Computed values

## TaNF (space group P$\bar{6}$m2)
r2SCAN results
D$_{calc}$: 9.81 g cm⁻³
formation energy ΔE$_{cp}$ relative to the most competing phases: 102 meV per atom
cohesive energy: 6.62 eV per atom
Fermi-level density of states: 0.11 per eV per atom

## Nb$_{2}$ReB$_{2}$ (space group P4/mbm)
r2SCAN results
D$_{calc}$: 10.90 g cm⁻³
cohesive energy: 7.28 eV per atom
Fermi-level density of states: 0.31 per eV per atom

## In$_{3}$SiTe$_{2}$ (space group P$\bar{3}$m1)
r2SCAN results
planar-surface α$_{s}$: 42 %
−ε$_{1}$/ε$_{2}$ at 633 nm: 0.00
reflectance at 633 nm: 55 %
visible light transmission (VLT) at 10 nm film thickness: 15 %
ΔR between polarizations at 633 nm: 1 points

## (HF)2(NF3) (space group Cm)
r2SCAN+D3 results
mean atomic volume: 13 Å³/atom

## β-BaP$_{2}$O$_{6}$
r2SCAN results
D$_{calc}$: 3.87 g cm⁻³
formation energy ΔE$_{cp}$ relative to the most competing phases: -21 meV per atom
cohesive energy: 5.61 eV per atom
observed: BaP2O6 (amorphous): density 3.66 g/cm³ (melt-quenched glass)

## Zr$_{3}$NbC$_{4}$ (space group Pm$\bar{3}$m)
PBEsol results
mean atomic volume: 12 Å³/atom

## Pb$_{2}$MgF$_{6}$ (space group Aea2)
PBE results
D$_{calc}$: 6.82 g cm⁻³
formation energy ΔE$_{cp}$ relative to the most competing phases: 23 meV per atom
cohesive energy: 4.32 eV per atom

## SrZn$_{2}$Sb$_{2}$ (space group P$\bar{3}$m1)
PBEsol results
wavenumber of the lowest-lying optical phonon at the Brillouin zone centre (negative if imaginary): 32.31 cm-1

## MgGeN$_{2}$ (space group R$\bar{3}$m), +3% equibiaxial strain in (0001)
PBEsol results
strain along the (0001) plane normal: -0.753 %

## NaZnP (space group P4/nmm)
r2SCAN results
high-frequency dielectric constant: 7.85
lowest zone-centre optical mode frequency: 117 cm-1
highest zone-centre vibrational frequency including the LO shift: 321 cm-1

## WMoTe4 (space group Pmmn), -1.5% uniaxial strain along [001]
rVV10 results
remark: doubtful
orientationally averaged effective hole mass (harmonic average): 0.668 m_0

## W$_{3}$Nb$_{3}$PtAg (space group Pmmm)
PBEsol results
wavenumber of the lowest-lying optical phonon at the Brillouin zone centre (negative if imaginary): 35.74 cm-1

## K$_{4}$CdAs$_{2}$ (space group R$\bar{3}$m)
r2SCAN+rVV10 results
bulk modulus B$_{0}$: 17 GPa

## TlYS$_{2}$ (space group R$\bar{3}$m)
HSE06 results
calculated lowest direct bandgap: 3.25 eV

## NaCa$_{2}$N (space group P6$_{3}$/mmc)
r2SCAN results
heat of formation: -0.7 eV per atom

## HfTiO$_{4}$ (space group P2/c), (001) face, 7.6 Å slab
r2SCAN+D3(BJ)-ATM results
surface electron affinity χ: 4.0 eV

## β-Nb$_{3}$Br$_{8}$, 2D sheet, thickness of 3 layers
PET-OMat-S+D3(BJ) (machine-learned potential) results
cleavage energy: 0.3 J/m2

## Lu2WO6 (space group Aea2)
HSE06 results
heat of formation: -3.0 eV per atom

## AcHgN (space group C2/m)
r2SCAN+rVV10 results
heat of formation: -0.8 eV per atom

## CsTlTa$_{2}$O$_{6}$ (space group Imma)
r2SCAN results
D$_{calc}$: 8.47 g cm⁻³
cohesive energy: 6.19 eV per atom

## Pb$_{5}$SSe$_{4}$ (space group Immm)
mBJ results
remark: doubtful
orientationally averaged effective hole mass (harmonic average): 0.164 m_0

## double perovskite LiBa$_{2}$ReO$_{6}$
r2SCAN+rVV10 results
magnetization M: 0.0 μB/atom

## Be$_{3}$ZnS$_{2}$Te$_{2}$ (space group R3m), (11$\bar{2}$0) face, 9.6 Å slab
PBEsol results
remark: doubtful: it includes the strain energy of another functional's geometry
surface energy γ: 0.4 J/m2

## cubic SrTiO$_{3}$
r2SCAN+U results
magnetization M: 0.0 μB/atom

## KMgP (space group P4/nmm)
r2SCAN results
D$_{calc}$: 2.10 g cm⁻³
formation energy ΔE$_{cp}$ relative to the most competing phases: -167 meV per atom
cohesive energy: 2.79 eV per atom

## AlHfCN (space group R3m)
MACE-MPA-0 (machine-learned potential) results
elastic stiffness constant C$_{11}$: 431.0 GPa
elastic stiffness constant C$_{12}$: 187.2 GPa
elastic stiffness constant C$_{13}$: 98.02 GPa
elastic stiffness constant C$_{33}$: 470.8 GPa
elastic stiffness constant C$_{44}$: 34.78 GPa

## C54 TiSi2 (space group Fddd), +1.5% uniaxial strain along [010], other dimensions held
PBE results
average DOS within approximately ±0.2 eV of the Fermi level: 0.377 states/eV per atom
energy relative to the unstrained structure: 2.867 meV per atom
uniaxial tensile stress (negative in compression): 4.363 GPa

## MgAgAs-type HfNiSn, +3.6% biaxial strain in (001), no Poisson relaxation
revPBE results
energy relative to the unstrained structure: 44.83 meV per atom
mean in-plane stress (negative in compression): 9.118 GPa

## CsCl-type LaCd
r2SCAN results
average DOS within approximately ±0.2 eV of the Fermi level: 1.325 states/eV per atom
average Fermi velocity: 2.962 10⁵ m/s

## Mn$_{2}$NbSn (space group P4$_{2}$/mmc)
r2SCAN results
D$_{calc}$: 7.75 g cm⁻³
formation energy ΔE$_{cp}$ relative to the most competing phases: 75 meV per atom
cohesive energy: 4.08 eV per atom
Fermi-level density of states: 0.67 per eV per atom

## YNi4B (space group P6/mmm)
r2SCAN, for the best-conducting or the mean polarisation results
lowest plasmon resonance energy (max-conductivity or avg. polarization): 12.03 eV

## MgPtGa (space group F$\bar{4}$3m), wavelength: 633, thickness: 10
PBEsol results
C* value in CIELAB colour space: 13
planar-surface α$_{s}$: 25 %
visible light transmission (VLT) at 10 nm film thickness: 40 %
spectral width of the hyperbolic region: 0.00 eV
ΔR between polarizations at 633 nm: 0 points
mean absorption cross section per unit volume of a small sphere in water at wavelengths from 400 to 700 nm: 29.5 μm² per μm³